First-principles data

Formula & Space group & System & Theory & Remark & Result \\
\hline
H10 N6 P2 S1 & P2$_{1}$/c & H vacancy (V$_\text{H}$), reduced coordinates (0.47, 0.23, 0.7), position 4e & r2SCAN+rVV10 with HSE06 band edges & further charges may be stable & transition level above valence band (+1/-1) 1.47 eV; transition level below conduction band (+1/-1) 4.18 eV \\
Ba-Sr-Ca-Au compound Ba$_{2}$SrCaAu & P4/mmm & - & r²SCAN & - & states at Fermi level with spin-orbit coupling 0.74 per eV per atom \\